First-principles data

CdEuGeS4 (Ama2, no. 40) by r²SCAN0 -> volume of the unit cell (Z = 4) 681.8 Å³, volume per atom 24.35 Å³
ordered CaMgSe0.5S1.5 (Amm2, no. 38) by LDA -> volume of the unit cell (16 atoms) 346.4 Å³
IrLi2Zn (F-43m, no. 216) by PET-OMAD-S (machine-learned potential) -> volume of the unit cell (16 atoms) 206.5 Å³
Ba2LaO6Ta (R-3, no. 148) by PBEsol -> volume of the unit cell (hexagonal axes) 475.8 Å³, number of formula units Z 3
VW (R-3m, no. 166) by PBEsol -> volume of the unit cell (hexagonal axes) 88.38 Å³, number of formula units Z 3
CLaMn (P42/nnm, no. 134) by r²SCAN+rVV10 -> volume of the unit cell 228.0 Å³, number of atoms in the cell 12
C13H11NSSe (P-1, no. 2) by r²SCAN+rVV10 -> volume of the unit cell (54 atoms) 565.4 Å³
AuCuPdSn (Ama2, no. 40) by PET-OMAD-S (machine-learned potential) -> volume of the unit cell 255.5 Å³, number of formula units Z 4, volume per atom 15.97 Å³
Cu3Ni2Ru (Pm, no. 6) by MACE-MPA-0 (machine-learned potential) -> volume of the unit cell (Z = 1) 72.18 Å³
ZrSnO4 (P-421m) by rigid-ion Morse (force field) -> volume of the unit cell (12 atoms) 148.6 Å³
AlF3Mn2O2 (P-1, no. 2) by r²SCAN+U -> volume of the unit cell 799.4 Å³, number of formula units Z 8
Hf2Re (Cmcm) by r²SCAN -> volume of the unit cell (12 atoms) 229.4 Å³
CdMg8O10Zn (R-3m, no. 166) by PBE -> volume of the unit cell (hexagonal axes) 602.4 Å³, number of formula units Z 3, volume per atom 10.04 Å³
ScTaO4 (C2/c) by TM -> volume of the unit cell 265.7 Å³, number of formula units Z 4, volume per atom 11.07 Å³
AgInSn (Cm) by PET-OMat-S (machine-learned potential) -> volume of the unit cell (6 atoms) 144.2 Å³, volume per atom 24.04 Å³
GeTa3 (I-4, no. 82) by HSE06 -> volume of the unit cell 552.5 Å³, number of atoms in the cell 32
LaN5Sr3W (Cmcm, no. 63) by r²SCAN -> volume of the unit cell 783.6 Å³, number of formula units Z 4, volume per atom 19.59 Å³
AlPdTi (P-62m, no. 189) by r²SCAN -> volume of the unit cell (9 atoms) 140.2 Å³
AgRa2ReS6 (Fm-3m) by r²SCAN -> volume of the unit cell (40 atoms) 967.4 Å³
ZrAg4 (C2/m) by LDA -> volume of the unit cell (10 atoms) 168.9 Å³
Al2Ir (C2/m) by PET-OMat-S (machine-learned potential) -> volume of the unit cell 178.8 Å³, number of atoms in the cell 12
LaTl5Te4 (C2/m) by PBEsol -> volume of the unit cell 712.3 Å³, number of atoms in the cell 20
Ga2Pd2Y (I4/mmm, no. 139) by r²SCAN -> volume of the unit cell (10 atoms) 181.9 Å³
NbRuS4 (P-1) by r²SCAN+rVV10 -> volume of the unit cell 229.3 Å³, number of atoms in the cell 12
Be2CuGaS4 (I-42m, no. 121) by r²SCAN -> volume of the unit cell (Z = 2) 262.9 Å³
CY2 (Cmcm, no. 63) by MACE-MPA-0 (machine-learned potential) -> volume of the unit cell (12 atoms) 280.1 Å³
InPmTl6 (P4/mmm, no. 123) by r²SCAN -> volume of the unit cell 228.3 Å³, number of atoms in the cell 8, volume per atom 28.54 Å³
ErNi2Sn (P63/mmc, no. 194) by r²SCAN -> volume of the unit cell 136.7 Å³, number of atoms in the cell 8
Au2BaCaSb2 (P-3m1, no. 164) by r²SCAN+rVV10 -> volume of the unit cell 165.4 Å³, number of formula units Z 1, volume per atom 27.57 Å³
BaCaAg4Ge2S8 (P222) by HSE06 -> volume of the unit cell (16 atoms) 365.8 Å³, volume per atom 22.86 Å³
Ce3K3NpS8 (R-3m, no. 166) by r²SCAN+rVV10 -> volume of the unit cell (hexagonal axes, Z = 3) 1321 Å³
W2B (Pbcn) by r²SCAN -> volume of the unit cell 156.8 Å³, number of atoms in the cell 12